{"compound": "cubic perovskite calcium zirconate", "method": "DFT-PBEsol", "formation energy per atom [eV per atom]": -3.19, "experiment": "CaZrO3 (perovskite, Pnma): formation enthalpy = -1766.9 kJ/mol (298.15 K)"}
{"compound": "CuInSeS", "space_group": "Cc", "system": "N dopant on a Se site (NSe), under the most favorable growth conditions for the defect", "method": "r2SCAN with HSE06 band edges", "defect formation energy at mid-gap [eV]": 2.84}
{"compound": "Ru6ZnP4", "space_group": "P-6m2", "method": "DFT-r2SCAN", "plasma frequency ω_p [eV]": 2.93, "square root of the mean-square Fermi velocity [×10⁵ m/s]": 3.20, "ρ·λ [×10⁻¹⁶ Ω m²]": 18.8, "smallest principal plasma frequency [eV]": 2.34, "plasma frequency along the direction where it is highest [eV]": 3.85, "figure of merit ρλ along the optimal transport axis [×10⁻¹⁶ Ω m²]": 11.0}
{"compound": "Ni5InSe", "space_group": "P4/mmm", "method": "DFT-r2SCAN", "interband ε_2 at 0.5 eV": 66, "interband ε_2 at 0.75 eV": 61, "interband ε_2 at 1 eV": 63, "interband ε_2 at 1.25 eV": 43, "interband ε_2 at 1.5 eV": 29, "interband ε_2 at 2 eV": 17}
{"compound": "MgNi₂O₃", "space_group": "Immm", "method": "r2SCAN+U", "calculated direct gap E_g^dir [eV]": 3.81}
{"compound": "Ba3Ti2S6", "space_group": "I4/mmm", "method": "DFT-HSE06", "calculated direct gap E_g^dir [eV]": 1.43, "ρ [g/cm^3]": 3.97, "E_hull (compound itself excluded from the hull) [meV per atom]": 21}
{"compound": "SiTeS", "space_group": "C2/m", "method": "DFT-r2SCAN", "net magnetization [Bohr magnetons per atom]": 0.00}
{"compound": "Ag₂AlTe₃", "space_group": "Cc", "method": "r2SCAN+rVV10", "first moment of the normalized silver partial phonon density of states [1/cm]": 89, "first moment of the normalized aluminum partial phonon density of states [1/cm]": 268, "first moment of the normalized tellurium partial phonon density of states [1/cm]": 105}
{"compound": "Ba3Ga(BO3)3", "space_group": "R-3", "method": "DFT-r2SCAN", "modulus of rigidity (G) [GPa]": 46.5, "Young's modulus [GPa]": 120, "Poisson's ratio": 0.29, "ρ [g/cm^3]": 5.20, "inverse volume compressibility [GPa]": 94.0, "A_U": 0.44}
{"compound": "CoNi₃", "space_group": "P6₃/mmc", "method": "DFT-r2SCAN", "net magnetization [Bohr magnetons per atom]": 1.05, "experiment": "Co0.25Ni0.75 (alloy, Fm-3m): saturation moment per atom = 0.89 μB"}
{"compound": "Ti₅RuZn₄", "space_group": "P4/mmm", "method": "DFT-r2SCAN", "elastic constant C11 [GPa]": 208, "elastic constant C12 [GPa]": 113, "elastic constant C13 [GPa]": 107, "elastic constant C44 [GPa]": 96.5, "elastic constant C66 [GPa]": 105}
{"compound": "Fe₄AgAl₅", "space_group": "P4/mmm", "method": "DFT-r2SCAN", "remark": "metallic, and in good metals electrons carry most of the heat", "Pugh's ductility index (B/G)": 1.45, "P-wave velocity V_P [km s⁻¹]": 6.14, "transverse wave speed c_T [km s⁻¹]": 3.68, "Debye velocity [km s⁻¹]": 4.07, "Debye temperature (Θ_D) [K]": 515, "minimum lattice thermal conductivity κ_min [W/mK]": 1.4}
{"compound": "CrNb4S8", "space_group": "P63/mmc", "system": "(0001) surface, ending in half a plane of Cr over 4 S", "method": "DFT-r2SCAN", "isotropic surface stress f (tensile positive) [N/m]": -0.5}
{"compound": "AlTi₂Se₄", "space_group": "C2/m", "method": "r2SCAN+rVV10", "ρ [g/cm^3]": 5.33, "E_hull (compound itself excluded from the hull) [meV per atom]": 63, "cohesive energy [eV per atom]": 4.65, "DOS at E_F [per eV per atom]": 0.31}
{"compound": "Eu₄AsSe₃", "space_group": "I4/mmm", "method": "r2SCAN+rVV10", "plasma frequency ω_p [eV]": 1.37, "square root of the mean-square Fermi velocity [×10⁵ m/s]": 1.33, "ρ·λ [×10⁻¹⁶ Ω m²]": 36.8, "smallest principal plasma frequency [eV]": 1.17, "plasma frequency along the direction where it is highest [eV]": 1.46, "figure of merit ρλ along the optimal transport axis [×10⁻¹⁶ Ω m²]": 32.5}
{"compound": "glassy Ga₀.₇₉Ge₀.₂₁O₁.₆₀₅", "method": "r2SCAN+rVV10", "remark": "a learned potential made the glass; this method failed its lab check; its conductivities tend to be low", "harmonic Allen-Feldman heat conductivity at 300 K [W/mK]": 0.838, "thermal diffusivity at 300 K [mm²/s]": 0.340}